Computed values

1. tetragonal ordered Mg0.5Hg0.5BeTe2 in P-42m, #111: r²SCAN+D3(BJ) (remark: doubtful: the cell and its end members may not have kept one structure) enthalpy of mixing ΔH_mix from the P-43m end members Be3HgTe4 and Mg3HgTe4 16.68 meV per atom